Simulation summary

* MgGa$_{2}$SnO$_{6}$ (space group R3), positive charge carriers (holes): HSE06 + SOC thermopower at 300 K for a doping level of 1e+18 cm⁻³ 730 μV K⁻¹, thermopower at 300 K for a doping level of 1e+19 cm⁻³ 532 μV K⁻¹, thermopower at 300 K for a doping level of 1e+20 cm⁻³ 336 μV K⁻¹, thermopower at 300 K for a doping level of 1e+21 cm⁻³ 154 μV K⁻¹
* amorphous Si-Al-O-N (cation ratio Si:Al = 71:29, N/(N+O) = 0.71): r²SCAN+rVV10 (remark: a learned potential made the glass; this method failed its lab check; its conductivities tend to be low) Allen-Feldman thermal conductivity at 300 K 1.34 W/(m·K), thermal diffusivity κ/(ρc) at 300 K 0.629 mm²/s
* UCrB4 (space group Pbam): DFT-r2SCAN Fermi-level DOS including spin-orbit effects 0.52 per eV per atom
* stannite-type Cu$_{2}$HgSiTe$_{4}$: r²SCAN + SOC (remark: The undoped crystal's own electrons and holes change the coefficient by 10 μV/K or more up to 10¹⁸ per cm³ at 300 K, up to 10¹⁹ at 600 K and up to 10²⁰ at 900 K, and the second set's often at heavier doping and lower temperature too. Those values, of which some even have their sign reversed, hang on the gap, and on giving electrons and holes the same relaxation time. r2SCAN usually makes a gap too narrow. HSE06 gives these bands a gap of 0.65 eV) intrinsic S$_{aa}$(300 K) -190 μV K⁻¹, intrinsic S$_{aa}$(600 K) -136 μV K⁻¹, intrinsic S$_{aa}$(900 K) -117 μV K⁻¹, thermopower S (undoped, c direction, 300 K) -36 μV K⁻¹, thermopower S (undoped, c direction, 600 K) -20 μV K⁻¹, thermopower S (undoped, c direction, 900 K) -6 μV K⁻¹
* monoclinic perovskite bismuth scandium oxide: DFT-HSE06 calculated band gap 3.9 eV
* Ca$_{2}$Au$_{2}$In (space group Immm): DFT-r2SCAN V$_{zz}$(Ca) 1.06 ×10²¹ V/m², calcium electric field gradient (EFG) asymmetry parameter 0.18, modulus of the calcium nuclear quadrupole coupling e²Qq/h 1.04 MHz, highest zero-field quadrupole resonance frequency of the Ca nuclei 0.223 MHz, V$_{zz}$(In) -3.40 ×10²¹ V/m², indium electric field gradient (EFG) asymmetry parameter 0.80
* C13H15N3O3 (space group Cc): r²SCAN+rVV10 energy spacing of the two uppermost valence bands 0.00 eV
* HfSiGe$_{2}$O$_{8}$ (space group Pmmm): PET-MAD-S 1.6 (machine-learned potential) volume per atom 10 Å³ per atom
* Li4OsO5 (space group I4/m): DFT-HSE06 max abs(m) in Os atomic spheres 0.84 μ_B
* Mg2SeTe (space group I-42d): DFT-PBEsol volume per atom 30 Å³ per atom
* cubic Mg$_{2}$Sn(111) on top of hexagonal LaSeF(0001): r²SCAN+rVV10 with HSE06 band edges hole barrier from Mg$_{2}$Sn into LaSeF 1.67 eV, electron barrier from LaSeF into Mg$_{2}$Sn -0.74 eV
* Sr2ScAlSe5 (space group Cmc21): r²SCAN+rVV10 and r²SCAN electron Fröhlich coupling constant 1.86, conduction-band polaron binding energy 48 meV, electron polaron effective mass 0.86 m_0, hole Fröhlich coupling constant 2.17, stabilisation energy of the hole polaron 56 meV, h⁺ polaron eff. mass 1.4 m_0
* Y$_{2}$CH (space group R$\bar{3}$m): DFT-PBEsol bulk modulus K 84 GPa
* Cu$_{2}$MgSiSe$_{4}$ (space group Pmn2$_{1}$): DFT-r2SCAN λ (r2SCAN, 0.1 holes/atom) 0.33, r2SCAN logarithmically averaged phonon energy ħω_log at a doping of 0.1 holes per atom 10.3 meV, T$_{c}$ (anisotropic, r2SCAN, 0.1 holes/atom) 0.1 K, r2SCAN superconducting transition temperature at a doping of 0.1 holes per atom 0.1 K
* Y$_{2}$Ni$_{4}$CuP$_{3}$ (space group P$\bar{4}$m2): DFT-r2SCAN average Bader volume of Y 13.9 Å^3, average Bader volume of Ni 12.3 Å^3, average Bader volume of Cu 12.6 Å^3, average Bader volume of P 17.1 Å^3
* Ti$_{2}$PdPtGe$_{2}$ (space group P$\bar{4}$m2): DFT-HSE06 calculated band gap 1.1 eV